| formula | symmetry | functional | remark | result |
|---|---|---|---|---|
| PdAu | R-3m | DFT (r2SCAN) | - | unit cell volume (hexagonal axes, 6 atoms) 97.14 Å³ |
| Hf2CB | R-3m | DFT (LDA) | - | volume of the unit cell (hexagonal axes) 152.2 Å³; number of formula units Z 3; volume per atom 12.68 Å³ |
| Ca2PdN2 | I4/mmm | SevenNet-l3i5 (machine-learned potential) | - | volume of the conventional unit cell 162.2 Å³; number of formula units Z 2; volume per atom 16.22 Å³ |
| PbCrO2 | P4/mmm | DFT-PBE | - | conventional cell volume 57.90 Å³; number of formula units Z 1; volume per atom 14.48 Å³ |
| cadmium(II) oxide | Fm-3m | r²SCANh | - | unit cell volume (8 atoms) 103.3 Å³ |
| Ta2Te4O13 | P-1 | DFT (r2SCAN) | - | unit cell volume (76 atoms) 1107 Å³ |
| Zr6AgIn | Pm-3 | DFT (r2SCAN) | - | unit-cell volume (8 atoms) 174.5 Å³ |
| CsYSnBr6 | P312 | r²SCAN+rVV10 | - | unit cell volume (Z = 1) 368.7 Å³ |
| ScAgSe2 | P-3m1 | SCAN+rVV10 | - | volume of the conventional unit cell 85.75 Å³; number of formula units Z 1 |
| Cu3Sn | P6_3/mmc | DFT-PBEsol | - | cell volume 110.8 Å³; number of atoms in the cell 8; volume per atom 13.85 Å³ |
| Fe7Co3 | P3m1 | MACE-MPA-0 (machine-learned potential) | - | cell volume (Z = 1) 118.5 Å³; volume per atom 11.85 Å³ |
| Sc5ZrN4 | C2/m | DFT (r2SCAN) | - | volume of the conventional unit cell (Z = 2) 282.4 Å³ |
| ordered In0.75Ga0.25P0.75As0.25 | P1 | PET-OMat-S (machine-learned potential) | - | volume of the unit cell 206.0 Å³; number of atoms in the cell 8; volume per atom 25.75 Å³ |
| TiNiGe | P-6m2 | OFR2 | - | unit cell volume (Z = 1) 40.57 Å³ |
| GdO | F-43m | DFT-PBE | not the ground state | volume of the conventional unit cell 156.5 Å³; number of formula units Z 4 |
| Co2Pt2Cu | Imm2 | DFT (r2SCAN) | - | unit-cell volume (Z = 2) 130.6 Å³; volume per atom 13.06 Å³ |